Electrons in SrNb2O6 (Pbam) was studied in r²SCAN+SOC, where its thermoelectric power (TEP) at 900 K with doping of 1e+18 per cubic centimetre equals -655 μV/K, its thermoelectric power (TEP) at 900 K with doping of 1e+19 per cubic centimetre equals -457 μV/K, its thermoelectric power (TEP) at 900 K with doping of 1e+20 per cubic centimetre equals -263 μV/K and its thermoelectric power (TEP) at 900 K with doping of 1e+21 per cubic centimetre equals -99 μV/K. Free carriers (electrons) in Ir5Ta4Sb5 (I-4) was studied in r²SCAN+SOC (remark: The undoped crystal's own electrons and holes change the coefficient by 10 μV/K or more up to 10¹⁸ per cm³ at 900 K, and the second set's often at heavier doping and lower temperature too. Those values hang on the gap, and on giving electrons and holes the same relaxation time. HSE06 gives these bands a gap of 1.53 eV), where its thermoelectric power (TEP) at 900 K with doping of 1e+18 per cubic centimetre equals -587 μV/K, its thermoelectric power (TEP) at 900 K with doping of 1e+19 per cubic centimetre equals -458 μV/K, its thermoelectric power (TEP) at 900 K with doping of 1e+20 per cubic centimetre equals -264 μV/K and its thermoelectric power (TEP) at 900 K with doping of 1e+21 per cubic centimetre equals -88 μV/K. Free carriers (electrons) in MgSrBaAsP (Cmc21) was studied in HSE06+SOC, where its thermoelectric power (TEP) at 900 K with doping of 1e+18 per cubic centimetre equals -548 μV/K, its thermoelectric power (TEP) at 900 K with doping of 1e+19 per cubic centimetre equals -352 μV/K, its thermoelectric power (TEP) at 900 K with doping of 1e+20 per cubic centimetre equals -172 μV/K and its thermoelectric power (TEP) at 900 K with doping of 1e+21 per cubic centimetre equals -81 μV/K. Hole transport in OsSc3C4 (C2/m) was studied in r²SCAN+SOC (remark: The undoped crystal's own electrons and holes change the coefficient by 10 μV/K or more up to 10²¹ per cm³ at 300 K, up to 10²¹ at 600 K and up to 10²¹ at 900 K, and the second set's often at heavier doping and lower temperature too. Those values hang on the overlap, and on giving electrons and holes the same relaxation time. r2SCAN can close a real gap. HSE06 gives these bands no gap), where its thermoelectric power (TEP) at 900 K with doping of 1e+18 per cubic centimetre equals 24 μV/K, its thermoelectric power (TEP) at 900 K with doping of 1e+19 per cubic centimetre equals 24 μV/K, its thermoelectric power (TEP) at 900 K with doping of 1e+20 per cubic centimetre equals 24 μV/K and its thermoelectric power (TEP) at 900 K with doping of 1e+21 per cubic centimetre equals 20 μV/K. Free carriers (electrons) in scheelite-type potassium tetraoxorhenate(VII) was studied in HSE06+SOC, where its thermoelectric power (TEP) at 900 K with doping of 1e+18 per cubic centimetre equals -798 μV/K, its thermoelectric power (TEP) at 900 K with doping of 1e+19 per cubic centimetre equals -600 μV/K, its thermoelectric power (TEP) at 900 K with doping of 1e+20 per cubic centimetre equals -402 μV/K and its thermoelectric power (TEP) at 900 K with doping of 1e+21 per cubic centimetre equals -212 μV/K. Within r²SCAN+SOC, free carriers (electrons) in SnIn2CdAs4 (I-42m) (remark: The undoped crystal's own electrons and holes change the coefficient by 10 μV/K or more up to 10¹⁸ per cm³ at 600 K and up to 10¹⁸ at 900 K, and the second set's often at heavier doping and lower temperature too. Those values hang on the gap, and on giving electrons and holes the same relaxation time. r2SCAN usually makes a gap too narrow. HSE06 gives these bands a gap of 0.30 eV) is found to have a thermoelectric power (TEP) at 900 K with doping of 1e+18 per cubic centimetre of -72 μV/K and a thermoelectric power (TEP) at 900 K with doping of 1e+19 per cubic centimetre of -90 μV/K. Within r²SCAN+SOC, free carriers (electrons) in CrY2N4 (P21/m) is found to have a thermoelectric power (TEP) at 900 K with doping of 1e+18 per cubic centimetre of -708 μV/K, a thermoelectric power (TEP) at 900 K with doping of 1e+19 per cubic centimetre of -513 μV/K, a thermoelectric power (TEP) at 900 K with doping of 1e+20 per cubic centimetre of -316 μV/K and a thermoelectric power (TEP) at 900 K with doping of 1e+21 per cubic centimetre of -130 μV/K. Electrons in MgHg2CdSe4 (I-42m) was studied in HSE06+SOC, where its thermoelectric power (TEP) at 900 K with doping of 1e+18 per cubic centimetre equals -352 μV/K and its thermoelectric power (TEP) at 900 K with doping of 1e+19 per cubic centimetre equals -172 μV/K. Within r²SCAN+SOC, electrons in Rb3ScCl6 (Fm-3m) is found to have a thermoelectric power (TEP) at 900 K with doping of 1e+18 per cubic centimetre of -812 μV/K, a thermoelectric power (TEP) at 900 K with doping of 1e+19 per cubic centimetre of -614 μV/K, a thermoelectric power (TEP) at 900 K with doping of 1e+20 per cubic centimetre of -415 μV/K and a thermoelectric power (TEP) at 900 K with doping of 1e+21 per cubic centimetre of -214 μV/K. Hole transport in Ag3RhP2O8 (C2/m) was studied in r²SCAN+SOC, where its thermoelectric power (TEP) at 900 K with doping of 1e+18 per cubic centimetre equals 794 μV/K, its thermoelectric power (TEP) at 900 K with doping of 1e+19 per cubic centimetre equals 598 μV/K, its thermoelectric power (TEP) at 900 K with doping of 1e+20 per cubic centimetre equals 400 μV/K and its thermoelectric power (TEP) at 900 K with doping of 1e+21 per cubic centimetre equals 205 μV/K. Within HSE06+SOC, free carriers (electrons) in bismuth copper selenium oxide (P4/nmm) is found to have a thermoelectric power (TEP) at 900 K with doping of 1e+18 per cubic centimetre of -325 μV/K, a thermoelectric power (TEP) at 900 K with doping of 1e+19 per cubic centimetre of -338 μV/K and a thermoelectric power (TEP) at 900 K with doping of 1e+20 per cubic centimetre of -186 μV/K. Within r²SCAN+SOC, holes in Rb2KInF6 (P21/c) (remark: The holes are so heavy that they may hop rather than move in bands, which the calculation assumes) is found to have a thermoelectric power (TEP) at 900 K with doping of 1e+18 per cubic centimetre of 899 μV/K, a thermoelectric power (TEP) at 900 K with doping of 1e+19 per cubic centimetre of 700 μV/K, a thermoelectric power (TEP) at 900 K with doping of 1e+20 per cubic centimetre of 502 μV/K and a thermoelectric power (TEP) at 900 K with doping of 1e+21 per cubic centimetre of 302 μV/K. Within HSE06+SOC, electrons in BaMg5Sb4 (P-3m1) is found to have a thermoelectric power (TEP) at 900 K with doping of 1e+18 per cubic centimetre of -344 μV/K, a thermoelectric power (TEP) at 900 K with doping of 1e+19 per cubic centimetre of -409 μV/K, a thermoelectric power (TEP) at 900 K with doping of 1e+20 per cubic centimetre of -225 μV/K and a thermoelectric power (TEP) at 900 K with doping of 1e+21 per cubic centimetre of -72 μV/K. Within HSE06+SOC, hole transport in BiCa2Ba2SbS (I4mm) is found to have a thermoelectric power (TEP) at 900 K with doping of 1e+18 per cubic centimetre of 140 μV/K, a thermoelectric power (TEP) at 900 K with doping of 1e+19 per cubic centimetre of 335 μV/K, a thermoelectric power (TEP) at 900 K with doping of 1e+20 per cubic centimetre of 171 μV/K and a thermoelectric power (TEP) at 900 K with doping of 1e+21 per cubic centimetre of 50 μV/K. Electrons in W2MoS6 (P3m1) was studied in HSE06+SOC, where its thermoelectric power (TEP) at 900 K with doping of 1e+18 per cubic centimetre equals -657 μV/K, its thermoelectric power (TEP) at 900 K with doping of 1e+19 per cubic centimetre equals -461 μV/K, its thermoelectric power (TEP) at 900 K with doping of 1e+20 per cubic centimetre equals -272 μV/K and its thermoelectric power (TEP) at 900 K with doping of 1e+21 per cubic centimetre equals -133 μV/K. Within HSE06+SOC, holes in Ag2HgSnS4 (I-42m) is found to have a thermoelectric power (TEP) at 900 K with doping of 1e+18 per cubic centimetre of 656 μV/K, a thermoelectric power (TEP) at 900 K with doping of 1e+19 per cubic centimetre of 532 μV/K, a thermoelectric power (TEP) at 900 K with doping of 1e+20 per cubic centimetre of 338 μV/K and a thermoelectric power (TEP) at 900 K with doping of 1e+21 per cubic centimetre of 165 μV/K. Electrons in Cu2CdSiSe4 (I-42m) was studied in r²SCAN+SOC (remark: The undoped crystal's own electrons and holes change the coefficient by 10 μV/K or more up to 10¹⁸ per cm³ at 900 K, and the second set's often at heavier doping and lower temperature too. Those values hang on the gap, and on giving electrons and holes the same relaxation time. r2SCAN usually makes a gap too narrow. HSE06 gives these bands a gap of 1.45 eV), where its thermoelectric power (TEP) at 900 K with doping of 1e+18 per cubic centimetre equals -330 μV/K, its thermoelectric power (TEP) at 900 K with doping of 1e+19 per cubic centimetre equals -192 μV/K and its thermoelectric power (TEP) at 900 K with doping of 1e+20 per cubic centimetre equals -86 μV/K. Free carriers (electrons) in W2CuLaO8 (P-1) was studied in HSE06+SOC, where its thermoelectric power (TEP) at 900 K with doping of 1e+18 per cubic centimetre equals -757 μV/K, its thermoelectric power (TEP) at 900 K with doping of 1e+19 per cubic centimetre equals -559 μV/K, its thermoelectric power (TEP) at 900 K with doping of 1e+20 per cubic centimetre equals -360 μV/K and its thermoelectric power (TEP) at 900 K with doping of 1e+21 per cubic centimetre equals -155 μV/K. Within r²SCAN+SOC, free carriers (electrons) in bismuth tetratitanate (C2/m) is found to have a thermoelectric power (TEP) at 900 K with doping of 1e+18 per cubic centimetre of -750 μV/K, a thermoelectric power (TEP) at 900 K with doping of 1e+19 per cubic centimetre of -552 μV/K, a thermoelectric power (TEP) at 900 K with doping of 1e+20 per cubic centimetre of -354 μV/K and a thermoelectric power (TEP) at 900 K with doping of 1e+21 per cubic centimetre of -162 μV/K. Within r²SCAN+SOC, electrons in Sr2BN2Cl (Pnma) is found to have a thermoelectric power (TEP) at 900 K with doping of 1e+18 per cubic centimetre of -529 μV/K, a thermoelectric power (TEP) at 900 K with doping of 1e+19 per cubic centimetre of -333 μV/K and a thermoelectric power (TEP) at 900 K with doping of 1e+20 per cubic centimetre of -153 μV/K. Within HSE06+SOC, hole transport in α-thorium(IV) chloride is found to have a thermoelectric power (TEP) at 900 K with doping of 1e+18 per cubic centimetre of 676 μV/K, a thermoelectric power (TEP) at 900 K with doping of 1e+19 per cubic centimetre of 478 μV/K, a thermoelectric power (TEP) at 900 K with doping of 1e+20 per cubic centimetre of 287 μV/K and a thermoelectric power (TEP) at 900 K with doping of 1e+21 per cubic centimetre of 133 μV/K. Within r²SCAN+SOC, holes in ErAgGe (P-62m) (remark: The undoped crystal's own electrons and holes change the coefficient by 10 μV/K or more up to 10²⁰ per cm³ at 300 K, up to 10²¹ at 600 K and up to 10²¹ at 900 K, and the second set's often at heavier doping and lower temperature too. Those values, of which some even have their sign reversed, hang on the overlap, and on giving electrons and holes the same relaxation time. r2SCAN can close a real gap. In the DFT code and without spin-orbit coupling, HSE06 gives these bands no gap) is found to have a thermoelectric power (TEP) at 900 K with doping of 1e+18 per cubic centimetre of -8 μV/K, a thermoelectric power (TEP) at 900 K with doping of 1e+19 per cubic centimetre of -7 μV/K, a thermoelectric power (TEP) at 900 K with doping of 1e+20 per cubic centimetre of 0 μV/K and a thermoelectric power (TEP) at 900 K with doping of 1e+21 per cubic centimetre of 54 μV/K. Within HSE06+SOC, electrons in La2ZnO4 (C2/m) is found to have a thermoelectric power (TEP) at 900 K with doping of 1e+18 per cubic centimetre of -557 μV/K, a thermoelectric power (TEP) at 900 K with doping of 1e+19 per cubic centimetre of -360 μV/K and a thermoelectric power (TEP) at 900 K with doping of 1e+20 per cubic centimetre of -174 μV/K. Within r²SCAN+SOC, holes in Ga2Al2As2O9 (Pbam) is found to have a thermoelectric power (TEP) at 900 K with doping of 1e+18 per cubic centimetre of 840 μV/K, a thermoelectric power (TEP) at 900 K with doping of 1e+19 per cubic centimetre of 642 μV/K, a thermoelectric power (TEP) at 900 K with doping of 1e+20 per cubic centimetre of 443 μV/K and a thermoelectric power (TEP) at 900 K with doping of 1e+21 per cubic centimetre of 242 μV/K. Hole transport in MgCu2GeSe4 (I-42m) was studied in r²SCAN+SOC (remark: The undoped crystal's own electrons and holes change the coefficient by 10 μV/K or more up to 10¹⁸ per cm³ at 600 K and up to 10¹⁹ at 900 K, and the second set's often at heavier doping and lower temperature too. Those values, of which some even have their sign reversed, hang on the gap, and on giving electrons and holes the same relaxation time. r2SCAN usually makes a gap too narrow. HSE06 gives these bands a gap of 1.15 eV), where its thermoelectric power (TEP) at 900 K with doping of 1e+18 per cubic centimetre equals -112 μV/K, its thermoelectric power (TEP) at 900 K with doping of 1e+19 per cubic centimetre equals 272 μV/K, its thermoelectric power (TEP) at 900 K with doping of 1e+20 per cubic centimetre equals 342 μV/K and its thermoelectric power (TEP) at 900 K with doping of 1e+21 per cubic centimetre equals 172 μV/K. Within r²SCAN+SOC, hole transport in InBiSe2 (R3m) (remark: The undoped crystal's own electrons and holes change the coefficient by 10 μV/K or more up to 10¹⁸ per cm³ at 300 K, up to 10¹⁹ at 600 K and up to 10²⁰ at 900 K, and the second set's often at heavier doping and lower temperature too. Those values hang on the gap, and on giving electrons and holes the same relaxation time. r2SCAN usually makes a gap too narrow. HSE06 gives these bands a gap of 0.20 eV) is found to have a thermoelectric power (TEP) at 900 K with doping of 1e+18 per cubic centimetre of 41 μV/K, a thermoelectric power (TEP) at 900 K with doping of 1e+19 per cubic centimetre of 116 μV/K, a thermoelectric power (TEP) at 900 K with doping of 1e+20 per cubic centimetre of 248 μV/K and a thermoelectric power (TEP) at 900 K with doping of 1e+21 per cubic centimetre of 119 μV/K. Hole transport in TiLa4O4Se4 (C2/m) was studied in HSE06+SOC, where its thermoelectric power (TEP) at 900 K with doping of 1e+18 per cubic centimetre equals 725 μV/K, its thermoelectric power (TEP) at 900 K with doping of 1e+19 per cubic centimetre equals 543 μV/K, its thermoelectric power (TEP) at 900 K with doping of 1e+20 per cubic centimetre equals 345 μV/K and its thermoelectric power (TEP) at 900 K with doping of 1e+21 per cubic centimetre equals 151 μV/K. Within HSE06+SOC, hole transport in LiSi2N3 (Cmc21) is found to have a thermoelectric power (TEP) at 900 K with doping of 1e+18 per cubic centimetre of 803 μV/K, a thermoelectric power (TEP) at 900 K with doping of 1e+19 per cubic centimetre of 605 μV/K, a thermoelectric power (TEP) at 900 K with doping of 1e+20 per cubic centimetre of 407 μV/K and a thermoelectric power (TEP) at 900 K with doping of 1e+21 per cubic centimetre of 211 μV/K. Hole transport in pyrite-type silicon diarsenide (Pa-3) was studied in HSE06+SOC, where its thermoelectric power (TEP) at 900 K with doping of 1e+18 per cubic centimetre equals 12 μV/K, its thermoelectric power (TEP) at 900 K with doping of 1e+19 per cubic centimetre equals 12 μV/K, its thermoelectric power (TEP) at 900 K with doping of 1e+20 per cubic centimetre equals 12 μV/K and its thermoelectric power (TEP) at 900 K with doping of 1e+21 per cubic centimetre equals 12 μV/K. Free carriers (electrons) in octalithium stannate (R-3) was studied in r²SCAN+SOC, where its thermoelectric power (TEP) at 900 K with doping of 1e+18 per cubic centimetre equals -578 μV/K, its thermoelectric power (TEP) at 900 K with doping of 1e+19 per cubic centimetre equals -381 μV/K, its thermoelectric power (TEP) at 900 K with doping of 1e+20 per cubic centimetre equals -193 μV/K and its thermoelectric power (TEP) at 900 K with doping of 1e+21 per cubic centimetre equals -60 μV/K. Free carriers (electrons) in gamma-calcium sulphate (P6422) was studied in r²SCAN+SOC, where its thermoelectric power (TEP) at 900 K with doping of 1e+18 per cubic centimetre equals -582 μV/K, its thermoelectric power (TEP) at 900 K with doping of 1e+19 per cubic centimetre equals -384 μV/K, its thermoelectric power (TEP) at 900 K with doping of 1e+20 per cubic centimetre equals -196 μV/K and its thermoelectric power (TEP) at 900 K with doping of 1e+21 per cubic centimetre equals -60 μV/K. Free carriers (electrons) in SnTiF6 (C2/c) was studied in HSE06+SOC (remark: The electrons are so heavy that they may hop rather than move in bands, which the calculation assumes), where its thermoelectric power (TEP) at 900 K with doping of 1e+18 per cubic centimetre equals -892 μV/K, its thermoelectric power (TEP) at 900 K with doping of 1e+19 per cubic centimetre equals -694 μV/K, its thermoelectric power (TEP) at 900 K with doping of 1e+20 per cubic centimetre equals -496 μV/K and its thermoelectric power (TEP) at 900 K with doping of 1e+21 per cubic centimetre equals -298 μV/K.